{"formula": "Ga2 N4 Si1 Zn1", "sg": "I-42m, No. 121", "xc": "DFT (PBEsol)", "mean atomic volume [A^3/atom]": 10.8}
{"formula": "Sn1 Ti3", "sg": "Pm-3m, No. 221", "xc": "DFT (PBEsol)", "mean atomic volume [A^3/atom]": 17.4}
{"formula": "Eu1 Hf4 O12 Sr3", "sg": "Pm, No. 6", "xc": "r2SCAN meta-GGA", "mean atomic volume [A^3/atom]": 13.6}
{"formula": "Au1 In3 Sb2 Te2", "sg": "P-4m2, No. 115", "xc": "r2SCAN meta-GGA", "mean atomic volume [A^3/atom]": 34.4}